DFT results

Mg3ZnC4N8 in R-3m was studied in GGA-PBEsol, where its unit cell volume (hexagonal axes) equals 516.4 Å³, its number of formula units Z equals 3 and its volume per atom equals 10.76 Å³.
Within r²SCAN, Co3RhSi2 in P4/nmm is found to have a cell volume of 140.2 Å³ and a number of atoms in the cell of 12.
MgZrIrAl in F-43m was studied in r²SCAN, where its volume of the unit cell equals 264.6 Å³ and its number of atoms in the cell equals 16.
LaCu2Pt3 in Cmmm was studied in GGA-PBEsol, where its cell volume equals 203.5 Å³ and its number of formula units Z equals 2.
Ti5VSn2O2 in Amm2 was studied in PET-OMat-S (machine-learned potential) (remark: doubtful: it relaxed to a cell whose proportions differ from the given one's by over 8%), where its conventional cell volume equals 301.8 Å³ and its number of formula units Z equals 2.
UTe2Br6 in P-1 was studied in r2SCAN+rVV10, where its volume of the unit cell equals 627.1 Å³ and its number of atoms in the cell equals 18.
Within r2SCAN+U, NaMgVCl6 in P-31c is found to have a volume of the unit cell of 420.1 Å³, a number of atoms in the cell of 18 and a volume per atom of 23.34 Å³.
Within r²SCAN, Th2Zn4Sb3N2 in I4/mmm is found to have a unit cell volume of 470.1 Å³ and a number of atoms in the cell of 22.
LaY3C8 in Immm was studied in HSE, where its volume of the conventional unit cell equals 351.4 Å³ and its number of formula units Z equals 2.
Within r²SCAN, InYSn2 in P4/mmm is found to have a conventional cell volume (4 atoms) of 101.9 Å³.
Within r²SCAN, Ca2La3Pd2 in C2/m is found to have a unit-cell volume (14 atoms) of 446.2 Å³.
Within HSE, LaAu5 in P4/mmm is found to have a cell volume (Z = 1) of 123.8 Å³.